DFT results

| Compound | Space group | System | Method | Remark | Formation energy from the elements [eV/atom] |
|---|---|---|---|---|---|
| TaCu5Au4 | C2/m | - | vdW-DF3-opt2 | doubtful: it includes the strain energy of another functional's geometry | -0.01 |
| Hf2WC3 | P-3m1 | - | DFT-r2SCAN | - | -0.76 |
| Ru2Ge3 | Pbcn | - | DFT-r2SCAN | - | -0.33 |
| tetragonal Cd2 Ge1 S4 | I$\bar{4}$, no. 82 | - | r²SCAN+rVV10 | - | -0.62 |
| monoclinic Ge5 Si3 Sn4 | Cm, no. 8 | - | AM05 | doubtful: it includes the strain energy of another functional's geometry | 0.09 |
| orthorhombic B1 In2 Ir2 | Immm, no. 71 | - | DFT (LDA) | - | -0.23 |
| hexagonal Cs1 S2 Sc1 | P6$_3$/mmc, no. 194 | - | SevenNet-l3i5 (machine-learned potential) | - | -1.69 |
| tetragonal ordered Ta$_2$Mo$_{0.5}$W$_{0.5}$Fe | P4/mmm, no. 123 | superlattice with a 1 + 1 repeat | DFT-PBEsol | - | -0.14 |
| rhombohedral ordered Cs$_{0.5}$Rb$_{0.5}$ReO$_4$ | R$\bar{3}$m, no. 166 | - | DFT-r2SCAN | - | -2.03 |
| triclinic As2 S1 Se3 Sr1 | P1, no. 1 | - | DFT-r2SCAN | - | -0.75 |
| tetragonal Ag1 Bi2 Sr1 | I4/mmm, no. 139 | - | r²SCAN+rVV10 | - | -0.49 |
| monoclinic Ni1 S8 Ti4 | C2/m, no. 12 | - | DFT-r2SCAN | - | -1.42 |
| triclinic C1 Ga8 | P$\bar{1}$, no. 2 | - | DFT-r2SCAN | - | 0.04 |
| monoclinic Nb1 Rb1 S4 Sr1 | P2$_1$/m, no. 11 | - | r²SCAN+rVV10 | - | -1.65 |
| LaSc2In3 | P4/mmm | - | optB88-vdW | doubtful: it includes the strain energy of another functional's geometry | -0.46 |
| monoclinic Ca4 Li1 Ni1 | C2/c, no. 15 | - | r²SCAN+rVV10 | - | 0.03 |